With r²SCAN, we obtain for the (100) face of Al₉Mn₃Y₂Ca₄ [P3̄m1] a surface energy of 1.16 J/m2. Calculations on the (001) face of In₂CsSbAs [Pmmn] with PBEsol yield a surface energy of 0.18 J/m2. With r²SCAN, we obtain for the (010) surface of Cd3V2O8 [Pmc21] (remark: perhaps lowered by a distortion) a surface energy of 0.70 J/m2. Calculations on the (201) face of strontium hexafluorozirconate [Cmme] with r²SCAN yield a surface energy of 0.46 J/m2. With r²SCAN, we obtain for the (010) face of Ni₄Sr₃Ge₄ [Immm] (outermost layer Ni4Sr3Ge4, subsurface Ni4Sr3Ge4) a surface energy of 1.01 J/m2. With HSE06, we obtain for the (010) face of VIn₂O₅ [Cmcm] (10.7 Å thin film) (remark: doubtful: it includes the strain energy of another functional's geometry) a surface energy of 1.11 J/m2. Calculations on the (010) face of SnMg₃SrN₄ [Cm] (5.2 Å thin film) with WC (remark: doubtful: it includes the strain energy of another functional's geometry) yield a surface energy of 1.70 J/m2. Calculations on the (111) face of spinel cobaltosic oxide with r²SCAN yield a surface energy of 1.86 J/m2.